{"compound": "CuBe2GaSe4", "space_group": "I-42m", "method": "HSE06+D3", "calculated band gap [eV]": 2.74}
{"compound": "BaCu9P2", "space_group": "#139", "method": "a learned potential, harmonic, on a structure that the potential relaxed and DFT didn't", "lowest optical phonon at Γ (negative if imaginary) by a learned potential [cm⁻¹]": -7, "highest phonon at Γ without the LO shift by a learned potential [cm⁻¹]": 333, "lowest phonon among the waves that double the cell (negative if imaginary) by a learned potential [cm⁻¹]": -18, "most imaginary phonon (negative, or 0 if there is none) by a learned potential [cm⁻¹]": -18, "top of the phonon spectrum by a learned potential [cm⁻¹]": 333}
{"compound": "NaLi2Cd3P3", "space_group": "#119", "method": "DFT-r2SCAN", "volume [Å³ per atom]": 19.8}
{"compound": "Mg2Zn2SeTe3", "space_group": "#25", "system": "strained +3.6% in shear between [001] and [010]", "method": "DFT-PBE", "lowest optical phonon at the zone centre (negative if imaginary) [cm⁻¹]": 47.74}
{"compound": "wolframite-type MnMoO4", "method": "DFT-r2SCAN", "density [g/cm³]": 5.32, "cohesive energy [eV/atom]": 5.53, "observed": "MnMoO4 (C2/m): density 4.05 g/cm³"}
{"compound": "B2 IrAl", "space_group": "#221", "method": "DFT-PBEsol", "phonon-limited resistivity at 300 K along the best direction [μΩ cm]": 3.39, "ratio of the highest to the lowest resistivity by direction": 1.00, "phonon-limited resistivity at 77 K by Ziman's formula [μΩ cm]": 0.52, "rise of the phonon-limited resistivity with temperature at 300 K [% per K]": 0.38, "Drude lifetime of the electrons at 300 K [fs]": 74.8, "plasma energy in PBEsol [eV]": 4.39}
{"compound": "YCoGa5", "space_group": "#123", "system": "Ga_Y⁰, pure-element reservoirs, 28-atom supercell", "method": "DFT (LDA)", "remark": "doubtful: it includes the strain energy of another functional's geometry", "formation energy [eV]": 3.84}
{"compound": "Be2AlCrO5", "space_group": "Cc", "method": "DFT-PBE", "shear modulus [GPa]": 119, "Young's modulus [GPa]": 295}
{"compound": "BaRh2AsP", "space_group": "#129", "method": "DFT-r2SCAN", "density [g/cm³]": 7.24, "cohesive energy [eV/atom]": 4.85, "states at Fermi level [per eV per atom]": 0.67}
{"compound": "LiSn(NH2)3", "space_group": "#14", "method": "r2SCAN+rVV10", "magnetic moment [μB per atom]": 0.00}
{"compound": "rock-salt ZrC", "space_group": "Fm-3m", "system": "+2.25% shear strain between [110] and [001]", "method": "DFT-PBEsol", "calculated band gap [eV]": 0.00}
{"compound": "PdGeS3", "space_group": "#12", "method": "r2SCAN+rVV10", "density [g/cm³]": 4.27, "energy above competing phases [meV/atom]": -1, "cohesive energy [eV/atom]": 3.98, "observed": "PdGeS3 (monoclinic): density 4.298 g/cm³ (X-ray density)"}
{"compound": "hexagonal CsMgCl3", "method": "DFT-r2SCAN", "static dielectric constant": 7.1}
{"compound": "Ca2Ni17", "space_group": "#166", "system": "transition: Curie", "method": "PBE force theorem", "Curie-Weiss temperature by the force theorem [K]": 308, "magnon bandwidth by the force theorem [meV]": 400, "spin-wave stiffness by the force theorem [meV Å²]": 582}
{"compound": "BaPaP2", "space_group": "#166", "method": "DFT-PBEsol", "lowest plasma frequency of any direction [eV]": 2.12, "highest plasma frequency of any direction [eV]": 3.15, "root-mean-square Fermi velocity [10⁵ m/s]": 2.50, "resistivity times mean free path [10⁻¹⁶ Ω m²]": 21.4, "resistivity times mean free path, along the best axis [10⁻¹⁶ Ω m²]": 13.9, "resistivity times mean free path, along the worst axis [10⁻¹⁶ Ω m²]": 29.3}
{"compound": "CaIr2Ge2", "space_group": "#139", "method": "r2SCAN+rVV10", "density [g/cm³]": 10.68, "energy above competing phases [meV/atom]": -104, "cohesive energy [eV/atom]": 5.83, "states at Fermi level [per eV per atom]": 0.25}